First-principles data

Crystal; Space group; System; Method; Remark; Result; lab value
Pd₈As₂Te; C2/m; -; r²SCAN; -; "modulus of elasticity in shear 29.3 GPa; elastic modulus 82.0 GPa; negative ratio of transverse to axial strain 0.40; D_calc 10.6 g cm⁻³; hydrostatic bulk modulus 132 GPa; universal elastic anisotropy (A_U) 1.7"; -
Hg4Te2SeS; I-42m; -; HSE06 with spin–orbit coupling; -; "intrinsic thermopower at 300 K with a scattering rate proportional to the density of states -102 μV K⁻¹; intrinsic thermopower at 600 K with a scattering rate proportional to the density of states -91 μV K⁻¹; intrinsic thermopower at 900 K with a scattering rate proportional to the density of states -79 μV K⁻¹"; -
PrCuPb; P63/mmc; electrons; r²SCAN with spin–orbit coupling; The undoped crystal's own electrons and holes change the coefficient by 10 μV/K or more up to 10²¹ per cm³ at 300 K, up to 10²¹ at 600 K and up to 10²¹ at 900 K, and the second set's often at heavier doping and lower temperature too. Those values hang on the overlap, and on giving electrons and holes the same relaxation time. r2SCAN can close a real gap. In the DFT code and without spin-orbit coupling, HSE06 gives these bands no gap; "S (900 K, doping 1e+18 cm⁻³) -22 μV K⁻¹; S (900 K, doping 1e+19 cm⁻³) -22 μV K⁻¹; S (900 K, doping 1e+20 cm⁻³) -23 μV K⁻¹; S (900 K, doping 1e+21 cm⁻³) -28 μV K⁻¹"; -
SrMoO₂; P4/mmm; -; r²SCAN+U; -; computed E_g 0.58 eV; -
BaCaSn₂; Cmcm; -; r²SCAN; -; bulk modulus K 35 GPa; -
Ti₂CrB₂; P4/mbm; -; r²SCAN; -; atomic volume 10.8 A^3/atom; -
Rb₂AuCl; R3̄m; Br_{Cl}, substitution level 1/7; HSE06; -; "unit-cell parameter a 4.857 angstrom; unit-cell parameter c 24.28 angstrom; average distance from the impurity site to the 6 nearest atoms 3.455 angstrom; per-atom volume change ΔV/V_0 1.065 %"; -
ScCoSn₃; Cmmm; -; r²SCAN; -; D_calc 6.90 g cm⁻³; -
EuSnF₇; P2₁/c; -; r²SCAN shifted to the HSE06 gap; -; "static index of refraction (electronic only) 1.43; clamped-ion dielectric permittivity ε(∞) 2.03; refractive index at a wavelength of 589 nm 1.43; static electronic birefringence 0.015; birefringence Δn at 589 nm 0.016; Abbe value 100"; -
Sc₂TiZnN; P4/mmm; uniaxial strain ε = -3% along [001]; r²SCAN; -; "N(E) within ~0.2 eV of E_F 0.499 states/eV per atom; total energy per atom referenced to zero strain 12.84 meV/atom; uniaxial normal stress (compression negative) -8.817 GPa"; -
interface of In₀.₄₃₇₅Al₀.₁₈₇₅Ga₀.₃₇₅As with InP, (001) orientation, at the in-plane lattice constant of InP; -; -; HSE06 with spin–orbit coupling; -; "conduction band step from the first layer to the second layer 0.104 eV; valence band step from the second layer to the first layer 0.362 eV; computed band gap of the first layer 0.918 eV; computed band gap of the second layer 1.384 eV"; -
Hf₂TaS₂Se₄; P3m1; uniaxial strain ε = +0.8% along [0001]; HSE06; -; computed E_g 0.00 eV; -
film of orthorhombic perovskite BaTiO₃(100) on tetragonal BaWO₄(001); -; -; r²SCAN+rVV10 with HSE06 band edges; -; "valence band step from the substrate to the film 1.25 eV; conduction band step from the substrate to the film -1.46 eV"; -
Ga2AlTe3; C2/m; -; HSE06+D3; -; computed E_g 1.95 eV; -
YbSe₂; P4/nmm; (111) surface, terminated by Yb over Se; r²SCAN; -; displacement of surface ytterbium atoms away from the middle of the slab -0.27 angstrom; -
face-centered cubic Au(111)/hexagonal WS₂(0001); -; -; r²SCAN+rVV10; this method failed a lab check: work of separation; ideal work of separation (W_sep) 0.571 J/m²; -
K; Fm3̄m; -; r²SCAN; -; bulk modulus K 3 GPa; K (phase not stated): bulk modulus = 3.3 GPa (single crystal, 295 K, from cubic single-crystal elastic constants)
SrPb₂SnCl₈; Pmmm; -; r²SCAN+rVV10; -; "energy above the convex hull 39 meV/atom; cohesive energy 3.58 eV per atom; D_calc 4.51 g cm⁻³; heat of formation with spin-orbit effects included -1.674 eV per atom"; -
MgCdPb₂Sb₄; I4̄; -; PBEsol; -; atomic volume 35.9 A^3/atom; -
SrIrGa₃Al; Pmma; -; r²SCAN; -; "R(450 nm) 56 %; R(550 nm) 54 %; R(633 nm) 56 %; R(650 nm) 57 %"; -
La₂N; P3̄m1; -; optB88-vdW; -; atomic volume 26.6 A^3/atom; -
Y₂TeO₆; P2₁2₁2₁; electron carriers; r²SCAN with spin–orbit coupling; -; "S (900 K, doping 1e+18 cm⁻³) -576 μV K⁻¹; S (900 K, doping 1e+19 cm⁻³) -378 μV K⁻¹; S (900 K, doping 1e+20 cm⁻³) -190 μV K⁻¹"; -
CuMnGaS4; P4122; -; r²SCAN; -; "closest Cu–S contact distance 2.26 angstrom; closest Mn–S contact distance 2.36 angstrom; closest Ga–S contact distance 2.43 angstrom"; -
AmOBr; P4/nmm; -; r²SCAN; -; "Am-site μ_spin magnitude (incl. SOC) 5.24 μ_B; net μ_spin (SOC) 5.84 μB per formula unit"; -